Calculations on SrZn<sub>2</sub>Al<sub>2</sub> in I4/mmm, tetragonal with r²SCAN+rVV10 yield a solar absorptivity of a planar surface of 38 % and a plasmonic quality factor −ε<sub>1</sub>/ε<sub>2</sub> at 300 nm of 0.86.

With r²SCAN+rVV10, we obtain for LiSnSb2 in P4/mmm a solar absorptivity of a planar surface of 17 % and a plasmonic quality factor −ε<sub>1</sub>/ε<sub>2</sub> at 300 nm of 1.18.

Calculations on SrZn2 in P6/mmm with r2SCAN meta-GGA yield a solar absorptivity of a planar surface of 27 %, a plasmonic quality factor −ε<sub>1</sub>/ε<sub>2</sub> at 555 nm of 1.73, a reflectance at 555 nm of 65 %, a T<sub>vis</sub> (daylight, 10 nm thick film) of 51 %, a reflectance contrast between polarisations at 555 nm of 54 points and an intermediate principal plasma energy normalized to the largest of 1.

With r2SCAN meta-GGA, we obtain for TaNbS in P4/nmm a solar absorptivity of a planar surface of 41 %, a plasmonic quality factor −ε<sub>1</sub>/ε<sub>2</sub> at 633 nm of 0.18 and a reflectance at 633 nm of 56 %.

Calculations on Tl3NbMo2S6 in P-62m with r2SCAN meta-GGA yield a solar absorptivity of a planar surface of 55 %, a plasmonic quality factor −ε<sub>1</sub>/ε<sub>2</sub> at 633 nm of 0.00, a reflectance at 633 nm of 34 % and a T<sub>vis</sub> (daylight, 10 nm thick film) of 37 %.

With r2SCAN meta-GGA, we obtain for BaGa<sub>2</sub>Al<sub>2</sub> in I4/mmm, tetragonal a solar absorptivity of a planar surface of 41 %, a plasmonic quality factor −ε<sub>1</sub>/ε<sub>2</sub> at 250 nm of 1.19, a reflectance at 250 nm of 65 %, a T<sub>vis</sub> (daylight, 10 nm thick film) of 13 % and a reflectance contrast between polarisations at 250 nm of 6 points.

Calculations on Zr<sub>4</sub>HCl<sub>4</sub> in R3m, rhombohedral with r2SCAN meta-GGA yield a solar absorptivity of a planar surface of 65 %, a plasmonic quality factor −ε<sub>1</sub>/ε<sub>2</sub> at 633 nm of 0.00, a reflectance at 633 nm of 31 % and a T<sub>vis</sub> (daylight, 10 nm thick film) of 43 %.

Calculations on BaGe<sub>6</sub> in Cmcm, orthorhombic with r2SCAN meta-GGA yield a solar absorptivity of a planar surface of 46 %, a plasmonic quality factor −ε<sub>1</sub>/ε<sub>2</sub> at 555 nm of 0.00, a reflectance at 555 nm of 53 %, a T<sub>vis</sub> (daylight, 10 nm thick film) of 17 %, a reflectance contrast between polarisations at 555 nm of 10 points and an intermediate principal plasma energy normalized to the largest of 0.25.

With r²SCAN+rVV10, we obtain for Li2CaIn in Fm-3m a solar absorptivity of a planar surface of 51 %, a plasmonic quality factor −ε<sub>1</sub>/ε<sub>2</sub> at 555 nm of 0.00, a reflectance at 555 nm of 45 %, a T<sub>vis</sub> (daylight, 10 nm thick film) of 31 %, a reflectance contrast between polarisations at 555 nm of 0 points and an intermediate principal plasma energy normalized to the largest of 1.

With r2SCAN meta-GGA, we obtain for BaSr<sub>2</sub>Cu<sub>6</sub>Al<sub>3</sub> in P-3m1, trigonal a solar absorptivity of a planar surface of 35 %, a plasmonic quality factor −ε<sub>1</sub>/ε<sub>2</sub> at 555 nm of 1.06, a reflectance at 555 nm of 63 %, a T<sub>vis</sub> (daylight, 10 nm thick film) of 50 %, a reflectance contrast between polarisations at 555 nm of 37 points and an intermediate principal plasma energy normalized to the largest of 1.

With r2SCAN meta-GGA, we obtain for Li<sub>3</sub>Ge in R-3m, rhombohedral a solar absorptivity of a planar surface of 50 %, a plasmonic quality factor −ε<sub>1</sub>/ε<sub>2</sub> at 555 nm of 0.00, a reflectance at 555 nm of 29 %, a T<sub>vis</sub> (daylight, 10 nm thick film) of 48 %, a reflectance contrast between polarisations at 555 nm of 34 points and an intermediate principal plasma energy normalized to the largest of 0.78.

Calculations on CaPb in P4/mmm with r2SCAN meta-GGA yield a solar absorptivity of a planar surface of 33 %, a plasmonic quality factor −ε<sub>1</sub>/ε<sub>2</sub> at 250 nm of 0.62, a reflectance at 250 nm of 51 % and a T<sub>vis</sub> (daylight, 10 nm thick film) of 51 %.